{"formula": "Au2 Ge1 Se4 Sr1", "sg": "I222", "case": "electron transport", "xc": "r²SCAN + SOC", "remark": "The undoped crystal's own electrons and holes change the coefficient by 10 μV/K or more up to 10¹⁸ per cm³ at 900 K, and the second set's often at heavier doping and lower temperature too. Those values hang on the gap, and on giving electrons and holes the same relaxation time. r2SCAN usually makes a gap too narrow. HSE06 gives these bands a gap of 1.11 eV", "maximum power factor divided by relaxation time at 300 K [×10¹⁰ W/(m K² s)]": 8.3, "maximum power factor divided by relaxation time at 600 K [×10¹⁰ W/(m K² s)]": 19, "maximum power factor divided by relaxation time at 900 K [×10¹⁰ W/(m K² s)]": 29}
{"formula": "Cr1 La2 O6", "sg": "C2/c", "case": "mobile holes (h⁺)", "xc": "HSE06 + SOC", "maximum power factor divided by relaxation time at 300 K [×10¹⁰ W/(m K² s)]": 23, "maximum power factor divided by relaxation time at 600 K [×10¹⁰ W/(m K² s)]": 25, "maximum power factor divided by relaxation time at 900 K [×10¹⁰ W/(m K² s)]": 23}
{"formula": "Bi1 Ge1 Te3", "sg": "P3̄1m", "case": "electron transport", "xc": "r²SCAN + SOC", "remark": "The undoped crystal's own electrons and holes change the coefficient by 10 μV/K or more up to 10¹⁸ per cm³ at 300 K, up to 10¹⁹ at 600 K and up to 10¹⁹ at 900 K, and the second set's often at heavier doping and lower temperature too. Those values hang on the gap, and on giving electrons and holes the same relaxation time. r2SCAN usually makes a gap too narrow. HSE06 gives these bands a gap of 0.08 eV", "maximum power factor divided by relaxation time at 300 K [×10¹⁰ W/(m K² s)]": 4.6, "maximum power factor divided by relaxation time at 600 K [×10¹⁰ W/(m K² s)]": 16, "maximum power factor divided by relaxation time at 900 K [×10¹⁰ W/(m K² s)]": 28}
{"formula": "F8 Ge2 Sn1", "sg": "C2/m", "case": "electron transport", "xc": "r²SCAN + SOC", "maximum power factor divided by relaxation time at 300 K [×10¹⁰ W/(m K² s)]": 18, "maximum power factor divided by relaxation time at 600 K [×10¹⁰ W/(m K² s)]": 35, "maximum power factor divided by relaxation time at 900 K [×10¹⁰ W/(m K² s)]": 50}
{"formula": "rock-salt BaS", "case": "electron transport", "xc": "HSE06 + SOC", "maximum power factor divided by relaxation time at 300 K [×10¹⁰ W/(m K² s)]": 10, "maximum power factor divided by relaxation time at 600 K [×10¹⁰ W/(m K² s)]": 29, "maximum power factor divided by relaxation time at 900 K [×10¹⁰ W/(m K² s)]": 53}
{"formula": "Ag2 Cd1 Ge1 Se1 Te3", "sg": "Cm", "case": "electron transport", "xc": "HSE06 + SOC", "maximum power factor divided by relaxation time at 300 K [×10¹⁰ W/(m K² s)]": 3.2, "maximum power factor divided by relaxation time at 600 K [×10¹⁰ W/(m K² s)]": 11, "maximum power factor divided by relaxation time at 900 K [×10¹⁰ W/(m K² s)]": 21}
{"formula": "ZnSnSbAs", "sg": "R3m", "case": "holes", "xc": "HSE06 + SOC", "maximum power factor divided by relaxation time at 300 K [×10¹⁰ W/(m K² s)]": 4.4, "maximum power factor divided by relaxation time at 600 K [×10¹⁰ W/(m K² s)]": 16, "maximum power factor divided by relaxation time at 900 K [×10¹⁰ W/(m K² s)]": 31}
{"formula": "As2 Ca2 Mg1", "sg": "Cmc2₁", "case": "mobile holes (h⁺)", "xc": "HSE06 + SOC", "maximum power factor divided by relaxation time at 300 K [×10¹⁰ W/(m K² s)]": 5.4, "maximum power factor divided by relaxation time at 600 K [×10¹⁰ W/(m K² s)]": 16, "maximum power factor divided by relaxation time at 900 K [×10¹⁰ W/(m K² s)]": 31}